Computed values

Formula & Symmetry & Theory & Cell volume per atom [Å³ per atom] \\
\hline
CaErGa & Pnma & r2SCAN & 26.9 \\
Os2ReRu & Pmm2 & r2SCAN & 14.0 \\